Calculated properties

Task: estimate the DFT (r2SCAN) result for orthorhombic ordered BaGe0.5Si0.5 in Amm2, orthorhombic.
Answer: convex hull distance ΔE_hull 7 meV/atom, atomisation energy per atom 3.77 eV atom⁻¹, N(E_F) 0.24 per eV per atom, Sommerfeld constant without mass enhancement 1.12 mJ/(mol K²) and ρ_calc 4.82 g cm⁻³

Task: estimate the r2SCAN+rVV10 result for monoclinic FeTaSe4 in P2/m, monoclinic.
Answer: convex hull distance ΔE_hull 58 meV/atom, atomisation energy per atom 4.60 eV atom⁻¹, N(E_F) 0.23 per eV per atom, Sommerfeld constant without mass enhancement 3.24 mJ/(mol K²), ρ_calc 6.86 g cm⁻³ and SOC-corrected formation energy -0.590 eV atom⁻¹